Simulation summary

[r2SCAN] Ta71Ni18Ti11 glass (remark: a learned potential made the glass; this method failed its lab check): total thermal conductivity at 600 K = 10.4 W m-1 K-1
[r2SCAN] Ni50W20B30 glass (at.%) (remark: a learned potential made the glass; this method failed its lab check): total thermal conductivity at 100 K = 1.91 W m-1 K-1, total thermal conductivity at 150 K = 2.74 W m-1 K-1, total thermal conductivity at 200 K = 3.52 W m-1 K-1, total thermal conductivity at 250 K = 4.29 W m-1 K-1, total thermal conductivity at 400 K = 6.56 W m-1 K-1, total thermal conductivity at 500 K = 8.07 W m-1 K-1